Calculated properties

triclinic SrGe2O5 (P-1, #2) | LDA | cell volume: 184.8 Å³ | number of formula units Z: 2
tetragonal Cu2InAlSe4 (I-4, #82) | r2SCAN | cell volume: 368.9 Å³ | number of formula units Z: 2